DFT results

According to LDA, AgNi5 (P4/mmm, tetragonal) (remark: another spin order may be lower) has a magnetic moment of 2.69 μB per formula unit.
At the r2SCAN+rVV10 level, Cs3HgH4Cl (I4/mcm) shows a total magnetic moment per formula unit of 0.00 μB.
At the r2SCAN+rVV10 level, AgPrAs2 (P4/nmm, tetragonal) (remark: 4f moments left out) shows a magnetic moment of 0.00 μB/formula unit.
At the r2SCAN level, PbTlBa2 (P2_1/m, monoclinic) shows a magnetic moment of 0.00 μB/formula unit.
At the r2SCAN level, VMo2Se5Te (Cm, monoclinic) (remark: another spin order may be lower) shows a net moment per formula unit of 0.92 μB.
At the revTPSS level, Ga2Co21B6 (Fm-3m, cubic) (remark: the magnetic order is undecided) shows a total magnetic moment of 21.45 μB per formula unit.
At the r2SCAN level, YCa (P4/nmm, tetragonal) shows a total magnetic moment of 0.4 μB/formula unit.
At the r2SCAN+rVV10 level, double perovskite UMgBa2O6 shows a net moment of 0.00 μB/formula unit.
According to HSE06, Sn6TiBa7O21 (R-3, rhombohedral) has a net magnetic moment of 0.00 μB/formula unit.
At the revPBE level, FePt2Ni (P4/mmm) shows a net moment per formula unit of 4.82 μB.
According to LDA, PtFeMn (P3m1, trigonal) (remark: not the ground state) has a total spin moment of 5.79 μB per formula unit.
According to r2SCAN+rVV10, BiCuSb2 (P-3m1, trigonal) has a net moment of 0.00 μB/formula unit.
According to HSE06, Sn4Cu3CaO12 (Im-3, cubic) (remark: the magnetic order is undecided) has a net moment of 3.0 μB/formula unit.
At the r2SCAN+rVV10 level, GeAs2S5 (Pba2) shows a total magnetic moment of 0.00 μB/formula unit.
According to r2SCAN, CdSrB2O5 (P2_1/c, monoclinic) has a net moment of 0.00 μB/formula unit.
According to r2SCAN+rVV10, Sc2(SeO3)2(SeO4) (P21/c) has a total magnetization per formula unit of 0.00 μ_B.
At the PBEsol+SOC level, Rh4Co (I4/m) (remark: another spin order may be lower) shows a total magnetic moment of 2.13 μB/formula unit.
According to r2SCAN, Pt13Ni3 (Amm2, orthorhombic) has a total spin moment of 6.86 μB per formula unit.
At the r2SCAN level, LiEuO2 (P21/c) shows a M_tot of 6.0 μB per formula unit.
According to r2SCAN+rVV10, BaOs2As2 (I4/mmm) has a magnetic moment of 0.00 μB/formula unit.
According to r2SCAN+rVV10, Y4Be4B4O20H8 (P1, triclinic) has a magnetic moment per formula unit of 0.00 μB.
According to r2SCAN, 211 MAX phase AlNb2C has a total spin moment of 0.00 μB/formula unit.
At the r2SCAN+rVV10 level, TaHfTe (P4/nmm, tetragonal) shows a magnetic moment of 0.00 μB per formula unit.
According to r2SCAN+rVV10, HfBaSe3 (Pnma, orthorhombic) has a net magnetic moment of 0.00 μB/formula unit.